{"compound": "AgCuReCl6", "space_group": "P21", "method": "r2SCAN+rVV10", "cell volume V (Z = 2) [Å³]": 400.1}
{"compound": "K3BaIrO5", "space_group": "P1", "method": "r2SCAN", "unit cell volume [Å³]": 174.2, "number of formula units Z": 1, "volume per atom [Å³]": 17.42}
{"compound": "W₂Mo₂Si₇Ge", "space_group": "I4mm", "method": "AM05", "unit-cell volume [Å³]": 322.0, "number of atoms in the cell": 24, "volume per atom [Å³]": 13.42}
{"compound": "Zr₆Al₂P", "space_group": "P6̄2m", "method": "PBEsol", "unit cell volume (9 atoms) [Å³]": 178.7}
{"compound": "Si₄CGe₃", "space_group": "Pmm2", "method": "PBEsol", "cell volume V (8 atoms) [Å³]": 144.4, "volume per atom [Å³]": 18.05}
{"compound": "Ba₃HfZrO₇", "space_group": "I4mm", "method": "MACE-MPA-0 (machine-learned potential)", "volume of the conventional unit cell [Å³]": 395.0, "number of atoms in the cell": 24}
{"compound": "GdAg₇Mn₇InF₄₈", "space_group": "P1", "method": "r2SCAN+U", "unit cell volume (Z = 1) [Å³]": 844.8}
{"compound": "La₂Pt₂Si₃Ge", "space_group": "Amm2", "method": "r2SCAN", "unit-cell volume [Å³]": 320.0, "number of atoms in the cell": 16}
{"compound": "Cr3Si-type Zr₃Hg", "method": "r2SCAN", "unit-cell volume [Å³]": 174.2, "number of formula units Z": 2}
{"compound": "RuPtNiSi₆", "space_group": "P3m1", "method": "MACE-MPA-0 (machine-learned potential)", "unit cell volume [Å³]": 135.6, "number of atoms in the cell": 9, "volume per atom [Å³]": 15.06}
{"compound": "Nb2CN", "space_group": "C2/m", "method": "PBE", "volume of the unit cell (Z = 4) [Å³]": 177.4, "volume per atom [Å³]": 11.09}
{"compound": "orthorhombic CaZrO₃", "method": "HSE06", "unit cell volume [Å³]": 257.8, "number of atoms in the cell": 20}